Computed values

r²SCAN+rVV10 gives K<sub>2</sub>PdF<sub>5</sub> (100) [P4/mmm] (remark: about 2.5 eV more on a face of like energy) a surface semilocal electron affinity of 2.70 eV and a surface semilocal ionisation energy of 3.82 eV.
r²SCAN+rVV10 gives the (100) surface of calcium metasilicate (CaSiO<sub>3</sub>) [P2<sub>1</sub>/c] a surface semilocal electron affinity of 1.18 eV and a surface semilocal ionisation energy of 6.88 eV.
r²SCAN+rVV10 predicts that the (101) surface of Sr2MoO5 [Pnma] (remark: the crystal distorts in a learned potential) has a surface semilocal electron affinity of 2.83 eV and a surface semilocal ionisation energy of 5.41 eV.
DFT (r2SCAN) predicts that Mg<sub>4</sub>TeSe<sub>3</sub> (10-116) [R3m] has a surface semilocal electron affinity of 3.34 eV and a surface semilocal ionisation energy of 5.56 eV.